First-principles data

r2SCAN + SOC gives BaP2 in P21/c (remark: The undoped crystal's own electrons and holes change the coefficient by 10 μV/K or more up to 10¹⁸ per cm³ at 600 K and up to 10¹⁹ at 900 K, and the second set's often at heavier doping and lower temperature too. Those values hang on the gap, and on giving electrons and holes the same relaxation time. r2SCAN usually makes a gap too narrow. HSE06 gives these bands a gap of 1.12 eV) a σ/τ in the direction of maximum conductivity at zero doping and T = 600 K of 0.0052 ×10¹⁸ per Ω m s, a σ/τ in the direction of maximum conductivity at zero doping and T = 900 K of 0.12 ×10¹⁸ per Ω m s, an undoped electrical conductivity over relaxation time along the second principal axis at 600 K of 0.0032 ×10¹⁸ per Ω m s, an undoped electrical conductivity over relaxation time along the second principal axis at 900 K of 0.073 ×10¹⁸ per Ω m s, a smallest principal value of intrinsic σ/τ at 600 K of 0.0024 ×10¹⁸ per Ω m s and a smallest principal value of intrinsic σ/τ at 900 K of 0.052 ×10¹⁸ per Ω m s. r2SCAN + SOC predicts that YAsTe in Pnma (remark: The undoped crystal's own electrons and holes change the coefficient by 10 μV/K or more up to 10²¹ per cm³ at 300 K, up to 10²¹ at 600 K and up to 10²¹ at 900 K, and the second set's often at heavier doping and lower temperature too. Those values, of which some even have their sign reversed, hang on the overlap, and on giving electrons and holes the same relaxation time. r2SCAN can close a real gap. HSE06 gives these bands no gap) has an undoped electrical conductivity over relaxation time at room temperature of 64 ×10¹⁸ per Ω m s, an undoped electrical conductivity over relaxation time at 600 K of 71 ×10¹⁸ per Ω m s and an undoped electrical conductivity over relaxation time at 900 K of 80 ×10¹⁸ per Ω m s. HSE06 + SOC predicts that NbNiAs in Pnma has a ratio of a-axis electrical conductivity to relaxation time at room temperature without doping of 77 ×10¹⁸ per Ω m s, a ratio of a-axis electrical conductivity to relaxation time at 600 K without doping of 94 ×10¹⁸ per Ω m s, a ratio of a-axis electrical conductivity to relaxation time at 900 K without doping of 120 ×10¹⁸ per Ω m s, a ratio of b-axis electrical conductivity to relaxation time at room temperature without doping of 74 ×10¹⁸ per Ω m s, a ratio of b-axis electrical conductivity to relaxation time at 600 K without doping of 87 ×10¹⁸ per Ω m s and a ratio of b-axis electrical conductivity to relaxation time at 900 K without doping of 100 ×10¹⁸ per Ω m s. HSE06 + SOC gives LiMgAuSn in F-43m an undoped electrical conductivity over relaxation time at room temperature of 300 ×10¹⁸ per Ω m s, an undoped electrical conductivity over relaxation time at 600 K of 300 ×10¹⁸ per Ω m s and an undoped electrical conductivity over relaxation time at 900 K of 300 ×10¹⁸ per Ω m s. r2SCAN + SOC predicts that CaAs2 in P21/m (remark: The undoped crystal's own electrons and holes change the coefficient by 10 μV/K or more up to 10¹⁹ per cm³ at 300 K, up to 10¹⁹ at 600 K and up to 10²⁰ at 900 K, and the second set's often at heavier doping and lower temperature too. Those values, of which some even have their sign reversed, hang on the overlap, and on giving electrons and holes the same relaxation time. r2SCAN can close a real gap) has a σ/τ in the direction of maximum conductivity at zero doping and T = 600 K of 6.7 ×10¹⁸ per Ω m s, a σ/τ in the direction of maximum conductivity at zero doping and T = 900 K of 13 ×10¹⁸ per Ω m s, an undoped electrical conductivity over relaxation time along the second principal axis at 600 K of 4.2 ×10¹⁸ per Ω m s and an undoped electrical conductivity over relaxation time along the second principal axis at 900 K of 6.9 ×10¹⁸ per Ω m s. r2SCAN + SOC gives ordered CuIn0.5Al0.5Se1.5S0.5 in P1 (remark: The undoped crystal's own electrons and holes change the coefficient by 10 μV/K or more up to 10¹⁹ per cm³ at 900 K, and the second set's often at heavier doping and lower temperature too. Those values hang on the gap, and on giving electrons and holes the same relaxation time. r2SCAN usually makes a gap too narrow. HSE06 gives these bands a gap of 1.55 eV) an undoped electrical conductivity over relaxation time at 600 K of 0.0027 ×10¹⁸ per Ω m s and an undoped electrical conductivity over relaxation time at 900 K of 0.068 ×10¹⁸ per Ω m s. HSE06 + SOC gives ordered Hg0.25Cd0.75Te in I-42m a ratio of a-axis electrical conductivity to relaxation time at 600 K without doping of 0.00070 ×10¹⁸ per Ω m s, a ratio of a-axis electrical conductivity to relaxation time at 900 K without doping of 0.021 ×10¹⁸ per Ω m s, an intrinsic σ/τ along c at 600 K of 0.00069 ×10¹⁸ per Ω m s and an intrinsic σ/τ along c at 900 K of 0.020 ×10¹⁸ per Ω m s. HSE06 + SOC predicts that CaPtGe2 in Immm has an intrinsic σ/τ along c at room temperature of 240 ×10¹⁸ per Ω m s, an intrinsic σ/τ along c at 600 K of 230 ×10¹⁸ per Ω m s and an intrinsic σ/τ along c at 900 K of 230 ×10¹⁸ per Ω m s. r2SCAN + SOC gives Pt3Sb in I4/mmm (remark: The undoped crystal's own electrons and holes change the coefficient by 10 μV/K or more up to 10²¹ per cm³ at 300 K, up to 10²¹ at 600 K and up to 10²¹ at 900 K, and the second set's often at heavier doping and lower temperature too. Those values, of which some even have their sign reversed, hang on the overlap, and on giving electrons and holes the same relaxation time. HSE06 gives these bands no gap) an undoped electrical conductivity over relaxation time at room temperature of 57 ×10¹⁸ per Ω m s, an undoped electrical conductivity over relaxation time at 600 K of 57 ×10¹⁸ per Ω m s and an undoped electrical conductivity over relaxation time at 900 K of 59 ×10¹⁸ per Ω m s. HSE06 + SOC gives CdSe in P63mc a ratio of a-axis electrical conductivity to relaxation time at 900 K without doping of 0.00071 ×10¹⁸ per Ω m s and an intrinsic σ/τ along c at 900 K of 0.00074 ×10¹⁸ per Ω m s. r2SCAN + SOC gives gamma-InSe in R3m (remark: The undoped crystal's own electrons and holes change the coefficient by 10 μV/K or more up to 10¹⁸ per cm³ at 900 K, and the second set's often at heavier doping and lower temperature too. Those values hang on the gap, and on giving electrons and holes the same relaxation time. r2SCAN usually makes a gap too narrow. HSE06 gives these bands a gap of 1.13 eV) an undoped electrical conductivity over relaxation time at 600 K of 0.0012 ×10¹⁸ per Ω m s and an undoped electrical conductivity over relaxation time at 900 K of 0.029 ×10¹⁸ per Ω m s. r2SCAN + SOC predicts that chalcopyrite AgGaTe2 (remark: The undoped crystal's own electrons and holes change the coefficient by 10 μV/K or more up to 10¹⁸ per cm³ at 900 K, and the second set's often at heavier doping and lower temperature too. Those values hang on the gap, and on giving electrons and holes the same relaxation time. r2SCAN usually makes a gap too narrow. HSE06 gives these bands a gap of 1.05 eV) has a ratio of a-axis electrical conductivity to relaxation time at 600 K without doping of 0.0050 ×10¹⁸ per Ω m s, a ratio of a-axis electrical conductivity to relaxation time at 900 K without doping of 0.072 ×10¹⁸ per Ω m s, an intrinsic σ/τ along c at 600 K of 0.0059 ×10¹⁸ per Ω m s and an intrinsic σ/τ along c at 900 K of 0.080 ×10¹⁸ per Ω m s. r2SCAN + SOC gives Sr4Bi2O in I4mm (remark: The undoped crystal's own electrons and holes change the coefficient by 10 μV/K or more up to 10¹⁸ per cm³ at 900 K, and the second set's often at heavier doping and lower temperature too. Those values hang on the gap, and on giving electrons and holes the same relaxation time. r2SCAN usually makes a gap too narrow. HSE06 gives these bands a gap of 0.88 eV) a ratio of a-axis electrical conductivity to relaxation time at 600 K without doping of 0.0025 ×10¹⁸ per Ω m s, a ratio of a-axis electrical conductivity to relaxation time at 900 K without doping of 0.054 ×10¹⁸ per Ω m s, an intrinsic σ/τ along c at 600 K of 0.00059 ×10¹⁸ per Ω m s and an intrinsic σ/τ along c at 900 K of 0.014 ×10¹⁸ per Ω m s. HSE06 + SOC gives TlGaSe2 in I4/mcm an undoped electrical conductivity over relaxation time at 600 K of 0.0040 ×10¹⁸ per Ω m s and an undoped electrical conductivity over relaxation time at 900 K of 0.073 ×10¹⁸ per Ω m s. r2SCAN + SOC gives LuPt2B in P6222 (remark: The undoped crystal's own electrons and holes change the coefficient by 10 μV/K or more up to 10²¹ per cm³ at 300 K, up to 10²¹ at 600 K and up to 10²¹ at 900 K, and the second set's often at heavier doping and lower temperature too. Those values, of which some even have their sign reversed, hang on the overlap, and on giving electrons and holes the same relaxation time. r2SCAN can close a real gap. HSE06 gives these bands no gap) an undoped electrical conductivity over relaxation time at room temperature of 38 ×10¹⁸ per Ω m s, an undoped electrical conductivity over relaxation time at 600 K of 42 ×10¹⁸ per Ω m s and an undoped electrical conductivity over relaxation time at 900 K of 49 ×10¹⁸ per Ω m s. r2SCAN + SOC gives PbTe in P63/mmc (remark: The undoped crystal's own electrons and holes change the coefficient by 10 μV/K or more up to 10²⁰ per cm³ at 300 K, up to 10²¹ at 600 K and up to 10²¹ at 900 K, and the second set's often at heavier doping and lower temperature too. Those values hang on the overlap, and on giving electrons and holes the same relaxation time. r2SCAN can close a real gap. HSE06 gives these bands no gap) an undoped electrical conductivity over relaxation time at room temperature of 12 ×10¹⁸ per Ω m s, an undoped electrical conductivity over relaxation time at 600 K of 17 ×10¹⁸ per Ω m s and an undoped electrical conductivity over relaxation time at 900 K of 25 ×10¹⁸ per Ω m s.